Simulation summary

According to r2SCAN, Y$_2$O$_3$ (space group R$\bar{3}$c, #167) has a volume of the conventional unit cell (hexagonal axes, 30 atoms) of 436.8 Å³.
According to r2SCAN, W$_2$AlInO$_8$ (space group Cm, #8) has a unit cell volume of 262.1 Å³ and a number of formula units Z of 2.
According to r2SCAN, CaGeN$_2$ (space group Pna2$_1$, #33) has a unit cell volume of 216.8 Å³ and a number of atoms in the cell of 16.
At the r2SCANh level, antifluorite Mg$_2$Si shows a cell volume V of 253.7 Å³ and a number of formula units Z of 4.
At the PBEsol level, CaB$_2$Se$_4$ (space group Cccm, #66) shows a unit cell volume of 568.4 Å³ and a number of atoms in the cell of 28.
According to PET-OMAD-S (machine-learned potential), Cd$_4$Te$_3$Se (space group P$\bar{4}$3m, #215) has a unit cell volume of 261.4 Å³ and a number of formula units Z of 1.
At the r2SCAN level, Cd4TeSeS2 (space group I-42m) shows a unit cell volume of 456.0 Å³ and a number of formula units Z of 2.
At the r2SCAN+U level, MnTiI$_5$ (space group Ama2, #40) shows a unit cell volume of 1291 Å³ and a number of atoms in the cell of 28.
At the mBEEF level, NaMgSb (space group P4/nmm, #129) shows a unit cell volume of 161.8 Å³, a number of formula units Z of 2 and a volume per atom of 26.96 Å³.
According to mBEEF, NbPt6Ga (space group P4/mmm) has a unit cell volume of 118.4 Å³ and a number of formula units Z of 1.
According to HSE06, Hg4Cd3Se2Te5 (space group R3m) has a conventional cell volume (hexagonal axes, Z = 3) of 1409 Å³ and a volume per atom of 33.54 Å³.
According to r2SCAN, LuMgCrO$_4$ (space group Imma, #74) has a volume of the unit cell of 332.4 Å³, a number of formula units Z of 4 and a volume per atom of 11.87 Å³.
At the r2SCAN level, Ti$_2$C (space group Pn$\bar{3}$m, #224) shows a volume of the conventional unit cell of 94.32 Å³ and a number of formula units Z of 2.
According to r2SCAN, Ta$_2$NbMo$_3$ (space group R$\bar{3}$m, #166) has a conventional cell volume (hexagonal axes) of 312.1 Å³, a number of atoms in the cell of 18 and a volume per atom of 17.34 Å³.
At the r2SCAN+D3(BJ) level, PS2 (space group C2) shows a unit cell volume (Z = 8) of 552.5 Å³ and a volume per atom of 23.02 Å³.
At the r2SCAN+U level, Ca$_4$MnO$_5$ (space group I4/m, #87) shows a unit-cell volume of 263.8 Å³, a number of atoms in the cell of 20 and a volume per atom of 13.19 Å³.